r²SCAN predicts that L12 Ag3Mg (Pm-3m) has a total magnetic moment of 0.00 μB/formula unit.
HSE06 gives BiMnO4 (I4_1/amd) (remark: other calculations of this phase find no net moment) a total magnetic moment of 2.00 μB/formula unit.
r²SCAN predicts that cubic Laves phase Al2La has a total magnetic moment of 0.00 μB/formula unit.
r2SCAN+rVV10 gives NiVCl4I2 (C2/m) (remark: another spin order may be lower) a total magnetic moment of 3.00 μB/formula unit.
HSE06 predicts that Al4SiO8 (P21/c) has a total magnetic moment of 0.00 μB/formula unit.
r2SCAN+U predicts that NaMnO2 (I41/amd) has a total magnetic moment of 0.00 μB/formula unit.
r2SCAN+rVV10 gives Ni2TiMgSb2 (I-42d) a total magnetic moment of 0.00 μB/formula unit.
r2SCAN+U predicts that Ba3HgCo2O6 (C2) has a total magnetic moment of 0.00 μB/formula unit.
r2SCAN+U gives MgV4O10 (P-1) (remark: the magnetic order is undecided) a total magnetic moment of 2.00 μB/formula unit.
r²SCAN gives Np3ScRb2O12 (R-3m) a total magnetic moment of 0.00 μB/formula unit.
r2SCAN+U gives CsPb2FeO6 (Pm) a total magnetic moment of 0.00 μB/formula unit.
GGA-PBE predicts that MnCaO2 (R-3m) (remark: not the ground state) has a total magnetic moment of 5.0 μB/formula unit.
r2SCAN+U+rVV10 predicts that CdCl2-type CoCl2 has a total magnetic moment of 0.00 μB/formula unit.
rVV10 gives GdScO3 (Pnma) (remark: in its own antiferromagnetic order) a total magnetic moment of 0.00 μB/formula unit.
revTPSS gives eta-carbide-type Ni2Ti4O (remark: in its own antiferromagnetic order) a total magnetic moment of 0.00 μB/formula unit.
r²SCAN gives FeZr26P27 (Fm-3m) a total magnetic moment of 3.67 μB/formula unit.